LaAg3Sb2 (P-3m1), under +3.38% shear between [1-100] and [11-20] / HSE (remark: doubtful: the gap is so narrow that the bands may be crossed or inverted) / computed band gap: 0.1 eV
Ba2CaMoO6 (C2/m), (010) slab, film 8.8 angstroms in thickness / HSE12s+SOC / computed band gap: 3.4 eV
CoTiTeO6 (P-31c) / HSE / computed band gap: 3.5 eV
C7H6CuIN4 (P-1) / HSE / computed band gap: 2.5 eV
Zr3S2Se2Te2 (P3m1), P3m1 order with 21% unlike pairs / r2SCAN+D3(BJ) (remark: doubtful: a label or description may not fit the structure that was computed) / computed band gap: 0.2 eV
PHS2 (Pna21) / HSE / computed band gap: 3.5 eV
Bi2S3 (C2/m) / HSE / computed band gap: 1.8 eV [measured: Bi2S3 (Pnma): band gap = 1.3 eV (direct)]
C6Br6 (P21/c) / HSE06+D3 / computed band gap: 3.6 eV
Y2Ru5SnSi2 (P4/mbm) / HSE / computed band gap: 0.0 eV
C17H17O5P (P21) / r2SCAN+rVV10 / computed band gap: 2.1 eV
MgCd2Se3 (Imm2) / HSE / computed band gap: 2.2 eV
Na3BaSr2BiAs2 (Amm2) / HSE / computed band gap: 1.2 eV